First-principles data

| formula | symmetry | system | functional | remark | result |
|---|---|---|---|---|---|
| wurtzite ZnO | P6<sub>3</sub>mc, no. 186 | arsenic dopant on a zinc site | r2SCAN with HSE06 band edges | further charges may be stable | E<sub>ZPL</sub> (hole capture, initial charge +1) 1.40 eV; Franck–Condon relaxation energy on hole trapping by the +1 charge state 0.87 eV; mean phonon energy ħω for hole capture at q = +1 51 meV; lower bound on the Huang–Rhys factor S for hole capture in charge state +1 17.2; classical hole capture barrier from the configuration coordinate diagram (initial charge +1) 0.08 eV |
| Ba<sub>8</sub>Pt<sub>4</sub>Sc<sub>3</sub>O<sub>18</sub> | Pm-3m, no. 221 | - | HSE06 | - | computed spin-resolved band gap (one channel) 1.72 eV |
| Hf<sub>2</sub>Se<sub>3</sub>S | P-3m1, no. 164 | - | r2SCAN+rVV10 | - | computed volume deformation potential of the minimum direct band gap 0.97 eV; inverse volume compressibility 28.3 GPa |
| KMgBiI<sub>6</sub> | P312, no. 149 | at 3 GPa | HSE06+BSE | - | ground-state direct-exciton binding energy 0.424 eV; lowest bright exciton energy 3.082 eV; BSE refractive index at 589 nm 2.655 |